{"compound": "ZnAl2GeN4", "space_group": "I-42m", "system": "In-on-Zn substitution (In_{Zn}), reservoirs: phases into which the host would decompose", "method": "r2SCAN with HSE06 band edges", "formation energy at the VBM for charge state +1 [eV]": -1.26, "formation energy at the VBM for charge state 0 [eV]": 2.92}
{"compound": "GaAlO3", "space_group": "Pna21", "system": "Si-on-Ga substitution (Si_{Ga}), 4a site, fractional coordinates 0.18, 0.15, 0, growth limit where the defect forms most readily", "method": "r2SCAN with HSE06 band edges", "remark": "further charges may be stable", "formation energy at the VBM for charge state +1 [eV]": -3.00}